First-principles data

r2SCAN+rVV10 run on Li2HfP2 (P-3m1, No. 164) finished: net moment per formula unit = 0.00 μB
DFT (PBEsol) run on Ti3VIr2O (Fd-3m) finished: net moment per formula unit = 0.00 μB
r2SCAN meta-GGA run on Nb3AuH2 (Ama2, No. 40) finished: net moment per formula unit = 0.00 μB
HSE06 hybrid DFT run on Cr4AgZnS8 (F-43m, No. 216) finished: net moment per formula unit = 11.04 μB